DFT results

MnP4 in C2/c; r2SCAN+rVV10; cell volume 296.6 Å³; number of formula units Z 4; volume per atom 14.83 Å³
MgY2Ni4Si3 in P-4m2; PET-OMat-S (machine-learned potential); cell volume (10 atoms) 155.6 Å³; volume per atom 15.56 Å³
LiHgSBr in P3m1; DFT (PBEsol) (remark: doubtful: two programs disagree under PBEsol); cell volume (Z = 1) 101.7 Å³
RbInSe in P21/m; DFT (r2SCAN); cell volume (6 atoms) 203.4 Å³
Ca2MgMoO6 in P21/c; r2SCAN+U; cell volume (Z = 2) 230.0 Å³
K2SrCd2Te4 in C2/m; MACE-MPA-0+D3(BJ) (machine-learned potential); cell volume 634.8 Å³; number of atoms in the cell 18; volume per atom 35.27 Å³
Ni2TiO5 in C2/c; PBE+U; cell volume (32 atoms) 330.6 Å³
hexagonal WSi2; PET-OMat-S (machine-learned potential); cell volume 122.6 Å³; number of atoms in the cell 9
Zn2STe in P-4m2; PBE+D3; cell volume 94.97 Å³; number of formula units Z 1
AuBO2 in R-3c; DFT (r2SCAN); cell volume (hexagonal axes, 72 atoms) 1039 Å³
LaSe2 in P21/c; hybrid DFT (HSE06); cell volume (Z = 4) 313.2 Å³
VW2 in I4/mmm; PET-OMat-S (machine-learned potential); cell volume (Z = 2) 91.13 Å³
YCuZnP2 in P2/m; DFT (r2SCAN); cell volume (Z = 2) 176.4 Å³; volume per atom 17.64 Å³
FeSb2 in Pnnm; DFT (PBE); cell volume 124.1 Å³; number of formula units Z 2
Ra2ZnTeO6 in P63mc; DFT (r2SCAN); cell volume (Z = 2) 296.8 Å³
HgIn2Se4 in P-42m; DFT (r2SCAN); cell volume 205.7 Å³; number of atoms in the cell 7; volume per atom 29.38 Å³